Calculated properties

Ba9Nb2O(CN2)N8 (P-1)
functional: DFT-r2SCAN
stiffness matrix element C44: 27.0 GPa
stiffness matrix element C55: 27.3 GPa
stiffness matrix element C66: 20.8 GPa
stiffness matrix element C14: 1.1 GPa
stiffness matrix element C15: -0.4 GPa
stiffness matrix element C16: -3.2 GPa